DFT results

crystal, symmetry, case, theory, volume that one added C atom takes up [Å³], change of the cell's net moment with one C atom added [μB]
Mn2FeGe3, No. 65, interstitial C atom (C_i), r2SCAN, 8.2, -0.10